Au<sub>12</sub>PtPd<sub>3</sub> (space group No. 123)
functional: r2SCAN
colour CIELAB (L*): 78
colour CIELAB (a*): 7
colour CIELAB (b*): -1
colour CIELAB (C*): 7

ScLaSrO<sub>4</sub> (space group No. 107)
functional: r²SCAN + SOC
r2SCAN gap with the coupling: 3.76 eV

AgZnPO4 (space group I-4)
functional: MS0
mean electron effective mass: 0.43 electron masses

CsZn2MnI8 (space group R-3)
functional: r²SCAN+U+rVV10
resistivity times mean free path along worst axis: 169 ×10⁻¹⁶ Ω m²
spin polarisation of current: 85 %

Ni(IO<sub>3</sub>)<sub>2</sub>·2H<sub>2</sub>O (space group No. 61)
functional: r²SCAN+rVV10
sizes of spin moments (with spin-orbit coupling, Ni): 1.66 μB

LaCrCl2F4 (space group I4/mmm), spins alternating (101) planes
functional: r2SCAN
calculated band gap: 2.82 eV

PtVSi (space group No. 62)
functional: PBEsol+SOC
remark: not the ground state
net magnetic moment: 0.30 μB per atom

ordered Sn<sub>0.125</sub>Si<sub>0.875</sub> (space group No. 121), under 4 GPa pressure
functional: LDA
calculated smallest direct gap: 0.465 eV

amorphous In<sub>0.8</sub>Al<sub>0.11</sub>Sn<sub>0.09</sub>O<sub>1.55</sub>
functional: r²SCAN+rVV10
remark: a learned potential made the glass
Cahill-Pohl minimum thermal conductivity at 300 K: 0.92 W/(m K)
Cahill-Pohl minimum thermal conductivity at high temperature: 1.0 W/(m K)
longitudinal speed of sound: 5.12 km/s
transverse speed of sound: 2.61 km/s

Al<sub>3</sub>CuAs<sub>2</sub>Te<sub>2</sub> (space group No. 115)
functional: r2SCAN
density: 4.557 g/cm³
mean distance to the nearest neighbour: 2.506 Å
lattice constant a: 4.120 Å
lattice constant c: 11.79 Å
mean distance from the Te site to its 4 nearest neighbours: 2.589 Å

GaTl<sub>2</sub>F<sub>8</sub> (space group No. 12)
functional: r2SCAN
field gradient Vzz (Tl): -11.5 ×10²¹ V/m²
field gradient's asymmetry (Tl): 0.07
field gradient Vzz (Ga): -5.55 ×10²¹ V/m²
field gradient's asymmetry (Ga): 0.18
quadrupole coupling size (Ga): 22.9 MHz
highest NQR line (Ga): 11.5 MHz

Zr<sub>6</sub>Fe<sub>0.75</sub>Pt<sub>0.25</sub>Sb<sub>2</sub> (space group No. 189), random alloy
functional: r2SCAN
volume: 21.6 Å³ per atom

FeLa<sub>2</sub>Ge<sub>4</sub> (space group No. 38), neutral vacant germanium site (site 4 of 4), 35-site supercell
functional: PBEsol
mean outward shift of the defect site's first shell of neighbours: -0.011 Å
largest shift of a host atom: 0.114 Å

HgTe (space group F-43m), +3% uniaxial strain along [111], other dimensions held
functional: r2SCAN
mean distance to the nearest neighbour: 2.874 Å
shortest distance from Hg to its first shell of neighbours: 2.874 Å
longest distance from Hg to its first shell of neighbours: 2.891 Å

ordered Cd<sub>0.5</sub>Zn<sub>0.5</sub>SnAs<sub>2</sub> (space group No. 82)
functional: r²SCAN+rVV10
energy above hull: 6 meV/atom
cohesive energy: 2.98 eV/atom
density: 5.61 g/cm³
formation energy with spin-orbit coupling: -0.207 eV/atom

Cu<sub>2</sub>GeTeSe<sub>2</sub> (space group No. 36)
functional: PBEsol+D3(BJ)
reflectance at 589 nm: 36.90 %
refractive index at 589 nm: 3.249
extinction coefficient at 589 nm: 1.594
refractive index at 193 nm: 1.948
extinction coefficient at 193 nm: 2.205